Mo6WV5 (space group Immm) by r²SCAN -> wavelength (dip in reflectance) 400 nm, reflectance (dip in reflectance) 54 %
Hg2MgCl6 (space group C2/m) by r2SCAN+D3(BJ) -> density 4.777 g/cm³, mean distance to the nearest neighbour 2.581 Å, lattice constant a 16.15 Å, lattice constant b 3.787 Å, lattice constant c 7.348 Å, β of the conventional cell 99.17 °
NbHfInO6 (space group P-31c) by r²SCAN -> formation energy -2.84 eV per atom
AlAgGe2O6 (space group C2/c) by r²SCAN -> elastic constant (C46) 6.5 GPa
AlCr8V3 (space group P3m1) by r²SCAN -> permittivity at 633 nm (ε1) 8.4, permittivity at 633 nm (ε2) 39
Ni2Ga2Al (space group P-3m1), -0.5% biaxial strain in the (0001) plane by r²SCAN (remark: without LO-TO splitting) -> highest zone-center phonon 369 cm⁻¹
P63/mmc Nd(0001)/R-3m RbTmO2(0001) by r2SCAN+rVV10 with HSE06 band edges (remark: this method failed a lab check: a barrier's change between two metals on one substrate; 4f levels left out) -> electron barrier 4.33 eV, hole barrier 0.79 eV
In2TlRbCl4 (space group P2/m), +1.2% biaxial strain in the (010) plane by DD-RSH-CAM -> calculated smallest direct gap 3.811 eV